{"compound": "AuSbAs", "space_group": "P213, no. 198", "method": "SOGGA", "unit cell volume (Z = 4) [Å³]": 262.4, "volume per atom [Å³]": 21.87}
{"compound": "Rb2Tl2Se3", "space_group": "C2/m, no. 12", "method": "r²SCAN+rVV10", "unit cell volume (14 atoms) [Å³]": 531.6, "volume per atom [Å³]": 37.97}
{"compound": "Heusler Co2TiAl", "space_group": "Fm-3m, no. 225", "method": "HSEsol", "unit cell volume (Z = 4) [Å³]": 196.3, "volume per atom [Å³]": 12.27}
{"compound": "Ti3Sb4", "space_group": "I4/mmm", "method": "r2SCAN", "unit cell volume (Z = 2) [Å³]": 296.6}